Calculated properties

* InY3N [Pm-3m]: r2SCAN real part of the relative permittivity at 633 nm 3.3, imaginary relative permittivity (2nk) at 633 nm 25
* Y2Pt9In [P4/mmm]: r2SCAN electric field gradient (EFG) V_zz at indium nuclei -0.75 ×10²¹ V/m², asymmetry parameter η of the In EFG tensor 0.00, In quadrupolar coupling magnitude 14.0 MHz, In NQR frequency ν_NQR (highest line) 2.34 MHz